Gd2S3-type yttrium(III) oxide (space group Pnma, orthorhombic), Li in an interstitial position (Li$_{i}$), growth conditions most conducive to defect formation by r²SCAN with HSE06 band edges → E$_{form}$ at the VBM (q = +1) -3.41 eV, E$_{form}$ at the VBM (q = 0) 0.85 eV
Mg-In-Ga compound Mg$_{8}$In$_{2}$Ga (space group Immm, orthorhombic) by r2SCAN meta-GGA → K$_{0}$ 44 GPa
LaAuSe2 (space group Pnnm), -1.5% biaxial strain in the (010) plane by HSE06 hybrid DFT → minimum optical phonon frequency ω$_{min}$ at the Γ point (imaginary modes negative) 25.62 cm^-1
Cs$_{2}$CuBr$_{3}$Cl (space group Immm, orthorhombic) by r²SCAN+rVV10 → Cu magnetic moment 0.53 μB, Cl magnetic moment 0.10 μB